First-principles data

At the PBEsol level, monoclinic HgCd$_{3}$S$_{2}$Se$_{2}$ (space group Cm, #8) shows a unit cell volume of 424.2 Å³, a number of formula units Z of 2 and a volume per atom of 26.51 Å³. According to r2SCAN+rVV10, PoPBr (space group P3m1) has a unit cell volume (3 atoms) of 83.54 Å³. According to r2SCAN, cubic Ra$_{2}$LaFeO$_{6}$ (space group Fm-3m, #225) (remark: not the ground state) has a unit cell volume of 609.3 Å³ and a number of formula units Z of 4. At the PBE+D3(BJ) level, orthorhombic Sb$_{2}$Te$_{3}$ (space group Pnma, #62) shows a unit cell volume (Z = 4) of 632.9 Å³. According to HSE06, tetragonal Ti$_{2}$MoRu (space group P4/mmm, #123) has a unit cell volume of 59.47 Å³ and a number of formula units Z of 1. According to HSE06, tetragonal BaPtZnGe$_{2}$ (space group I-4m2, #119) has a unit cell volume of 213.4 Å³, a number of formula units Z of 2 and a volume per atom of 21.34 Å³. According to r2SCAN, LiSc2Be6P6 (space group P-31m) has a unit cell volume of 211.3 Å³ and a number of formula units Z of 1. According to r2SCAN+rVV10, monoclinic Zn(C$_{2}$H$_{3}$O$_{2}$)$_{2}$·2H$_{2}$O (space group C2/c, #15) has a unit cell volume (84 atoms) of 721.6 Å³. According to r2SCAN, hexagonal Nb$_{4}$SnC$_{2}$Bi (space group P-6m2, #187) has a unit cell volume of 130.8 Å³ and a number of atoms in the cell of 8. According to r2SCAN+rVV10, tetragonal Cr$_{8}$Ru (space group I4/mmm, #139) has a unit cell volume of 230.4 Å³, a number of atoms in the cell of 18 and a volume per atom of 12.80 Å³. At the PET-OMAD-S (machine-learned potential) level, monoclinic BeP$_{2}$ (space group C2/c, #15) shows a unit cell volume (48 atoms) of 746.2 Å³. At the PBEsol level, orthorhombic Hf$_{2}$ZrTiN$_{4}$ (space group Pmmm, #47) shows a unit cell volume of 88.25 Å³ and a number of formula units Z of 1. At the r2SCAN level, monoclinic Sc$_{2}$ThS$_{4}$ (space group P2/m, #10) shows a unit cell volume of 156.7 Å³, a number of formula units Z of 1 and a volume per atom of 22.39 Å³. At the r2SCAN level, hexagonal Mg$_{2}$Zn$_{3}$Ga (space group P6$_{3}$/mmc, #194) shows a unit cell volume of 197.5 Å³ and a number of formula units Z of 2. According to MS2, orthorhombic Si$_{3}$CGe$_{2}$ (space group Imm2, #44) has a unit cell volume of 203.7 Å³ and a number of atoms in the cell of 12. According to r2SCAN+rVV10, monoclinic CaAg$_{8}$Cd$_{3}$Si$_{4}$Te$_{8}$Se$_{8}$ (space group C2, #5) has a unit cell volume (64 atoms) of 1806 Å³. At the PBE level, cubic Zr$_{4}$Ir$_{7}$As$_{6}$ (space group Im-3m, #229) shows a unit cell volume (34 atoms) of 567.1 Å³. According to PET-OMat-S (machine-learned potential), Ti4CN3 (space group Pmmm) has a unit cell volume of 78.06 Å³ and a number of formula units Z of 1. According to SCAN+rVV10, trigonal GaYN$_{2}$ (space group P-3m1, #164) has a unit cell volume (Z = 2) of 114.1 Å³. At the HSE06 level, Zn2SnTe4 (space group P-42m) shows a unit cell volume (7 atoms) of 226.7 Å³. According to r2SCAN+U, Na2MnP2O7 (space group C2/c) has a unit cell volume of 634.6 Å³ and a number of formula units Z of 4. According to PBEsol, rhombohedral Lu$_{3}$S$_{2}$ (space group R-3m, #166) has a unit cell volume (hexagonal axes, 15 atoms) of 317.7 Å³. At the PBE+D3(BJ) level, rhombohedral BiSbSe$_{3}$ (space group R3m, #160) shows a unit cell volume (hexagonal axes) of 406.7 Å³, a number of formula units Z of 3 and a volume per atom of 27.11 Å³. At the rMS-RPBEl level, CsRbS2 (space group Imm2) shows a unit cell volume (8 atoms) of 359.4 Å³. At the rev-vdW-DF2 level, trigonal Cu$_{2}$HfI$_{6}$ (space group P-3, #147) shows a unit cell volume (Z = 1) of 305.2 Å³ and a volume per atom of 33.91 Å³. At the PET-OMat-S (machine-learned potential) level, trigonal Mg$_{2}$CdO$_{3}$ (space group P-3m1, #164) shows a unit cell volume of 65.81 Å³, a number of atoms in the cell of 6 and a volume per atom of 10.97 Å³. According to r2SCAN, MnCo2B3 (space group P212121) has a unit cell volume of 189.4 Å³, a number of atoms in the cell of 24 and a volume per atom of 7.890 Å³. At the LDA level, 2H-WS2 (space group P63/mmc) shows a unit cell volume of 101.7 Å³ and a number of atoms in the cell of 6. According to rev-vdW-DF2, rhombohedral CdGe$_{2}$As$_{2}$ (space group R-3m, #166) has a unit cell volume (hexagonal axes) of 322.3 Å³, a number of atoms in the cell of 15 and a volume per atom of 21.49 Å³. According to HSE06, orthorhombic NaPbLaSe$_{3}$ (space group Cmcm, #63) has a unit cell volume of 691.4 Å³ and a number of atoms in the cell of 24. At the PBE level, cubic LiCoGa$_{2}$ (space group Fm-3m, #225) shows a unit cell volume (Z = 4) of 203.0 Å³ and a volume per atom of 12.69 Å³. According to r2SCAN, orthorhombic Mn$_{5}$Ge (space group Cmmm, #65) has a unit cell volume (12 atoms) of 167.2 Å³.